Computed values

## CaPbCu2SnTe4 [F222]
r2SCAN+rVV10 results
cell volume (Z = 8): 2102 Å³

## Zr₂PTe₂ [R3̄m, #166]
r2SCAN+rVV10 results
cell volume (hexagonal axes): 377.4 Å³
number of atoms in the cell: 15

## AgSbBr₄ [R3̄m, #166]
PBE+D3(BJ) results
cell volume (hexagonal axes): 502.6 Å³
number of atoms in the cell: 18

## Pb₆TeS₂Se₃ [Cm, #8]
PBE results
cell volume (24 atoms): 743.9 Å³
volume per atom: 30.99 Å³

## In2GaAlS6 [R3]
SevenNet-l3i5 (machine-learned potential) results
cell volume (hexagonal axes): 615.6 Å³
number of formula units Z: 3

## MgAs₂O₆ [P3̄1m, #162]
r²SCAN results
cell volume: 89.64 Å³
number of atoms in the cell: 9
volume per atom: 9.960 Å³

## Na2SnS3 [C2/m]
PBEsol results
cell volume: 505.9 Å³
number of atoms in the cell: 24

## CoNiSi₄ [C2/m, #12]
GFN1-xTB (tight binding) results
cell volume (24 atoms): 340.1 Å³

## Cd₃HgSeS₃ [Amm2, #38]
Stillinger-Weber (force field) results
cell volume: 409.9 Å³
number of atoms in the cell: 16

## Pt2Ir2SiGe3 [Pm]
revTPSS results
cell volume: 123.3 Å³
number of formula units Z: 1
volume per atom: 15.41 Å³

## RhSn2 [I4/mcm]
PBEsol results
cell volume (12 atoms): 232.5 Å³

## antifluorite Rb2O [Fm-3m]
r²SCAN results
cell volume (12 atoms): 308.0 Å³